cubic beryllium oxide (BeO) (#216), temperature: 300, grain: 20 by PBEsol -> κ_lat,c (300 K, BTE, PBEsol) 426.15 W/m-K; vs measured: BeO (P63mc): thermal conductivity = 250 W/(m K) (substrate)